{"compound": "Sc2CrF8", "space_group": "C2/m, no. 12", "method": "r²SCAN+U shifted to the HSE06 gap", "refractive index at 589 nm (at 26° from c)": 1.53, "refractive index at 589 nm (along b)": 1.54, "refractive index at 589 nm (at 13° from a)": 1.58}
{"compound": "TiIrZnAl", "space_group": "F-43m, no. 216", "method": "HSE06", "calculated least direct gap [eV]": 1.40, "calculated band gap with spin-orbit coupling [eV]": 0.71, "calculated least direct gap with spin-orbit coupling [eV]": 1.33}